WC run on FeAlSi (space group I4mm) finished: density of states within about 0.4 eV of the Fermi level = 0.409 states/eV per atom, spin polarisation near the Fermi level = -16.02 %, largest spin moment on one atom = 0.961 μB
LDA run on FeNi2Se4 (space group C2/m), up-up-down magnetic order finished: density of states within about 0.4 eV of the Fermi level = 0.840 states/eV per atom, largest spin moment on one atom = 0.336 μB
GGA-PBEsol run on Cu3SbSe4 (space group P-43m) finished: density of states within about 0.4 eV of the Fermi level = 0.445 states/eV per atom
HSEsol run on Ca5Zn2Sb (space group Fmmm) finished: density of states within about 0.4 eV of the Fermi level = 0.720 states/eV per atom